formula & symmetry & system & functional & remark & result \\
\hline
Fr2BiInI6 & Fm-3m & - & r2SCAN+rVV10 & - & electron density of states mass 0.75 m_e; effective density of conduction states at 300 K 1.6e+19 per cm³; distance to the next conduction band 0.00 eV; hole mass 0.036 m_e; hole density of states mass 0.030 m_e; effective density of valence states at 300 K 1.3e+17 per cm³ \\
rhombohedral FeInF$_6$ & R-3 & - & r2SCAN+U & - & magnetic moment 0.0 μB/atom \\
monoclinic Rb$_3$Ba$_2$NpSe$_6$ & C2/m & - & r2SCAN+rVV10 & - & mean Bader charge (Rb) 0.79 e; mean Bader charge (Ba) 1.43 e; mean Bader charge (Np) 1.92 e; mean Bader charge (Se) -1.19 e \\
orthorhombic Mg$_3$RhSn & Cmcm & - & DFT-r2SCAN & - & resistivity times mean free path along worst axis 22.3 ×10⁻¹⁶ Ω m² \\
monoclinic Ti$_4$CoNiAl$_5$ & Pm & -3% biaxial strain in the (010) plane & EAM (force field) & doubtful: it relaxed to a cell whose proportions differ from the given one's by over 8% & volume 16 Å³/atom \\
SnGeS3 & P21/c & holes & r2SCAN with spin–orbit coupling & - & Seebeck coefficient at 300 K (doping 1e+18 per cm³) 471 μV/K; Seebeck coefficient at 300 K (doping 1e+19 per cm³) 276 μV/K; Seebeck coefficient at 300 K (doping 1e+20 per cm³) 108 μV/K; Seebeck coefficient at 300 K (doping 1e+21 per cm³) 44 μV/K \\
bixbyite Y$_2$O$_3$ & - & interstitial Zn ($\mathrm{Zn_{i}}$) diffusion, net charge 0 & RPA+ on r2SCAN's orbitals & In r2SCAN a form with the displaced host atom further from the guest, or the host further rearranged, lies up to 0.4 eV below the lowest compact form; this method missed its lab check & migration barrier (in all three dimensions) 0.31 eV \\
hexagonal Pr$_3$UO$_6$Cl$_3$ & P6$_3$/m & - & DFT-r2SCAN & - & bulk modulus 91 GPa \\
tetragonal ordered MgSn$_{0.5}$Ge$_{0.5}$P$_2$ & I-4 & $\mathrm{O_{P}}$ & r2SCAN with HSE06 band edges & - & zero phonon line (hole capture at charge -1) 1.17 eV; relaxation energy (hole capture at charge -1) 0.39 eV; mean phonon energy (hole capture at charge -1) 29 meV; lower bound on the Huang Rhys factor (hole capture at charge -1) 13.4; classical barrier to nonradiative capture (hole capture at charge -1) 0.40 eV; emission peak if radiative (hole capture at charge -1) 0.78 eV \\
monoclinic BiSb$_5$SeTe$_8$ & Cm & nanosheet, 2 layers & rVV10 & - & cleavage energy 0.4 J/m2 \\
orthorhombic Cs$_2$TiOF$_4$ & Cmcm & - & DFT-r2SCAN & - & electron mass (along a) 12 m_e; electron mass (along c) 13 m_e \\
rhombohedral ordered ZnSn$_{0.5}$Ge$_{0.5}$O$_3$ & R3 & - & DFT-PBEsol & - & volume 11 Å³/atom \\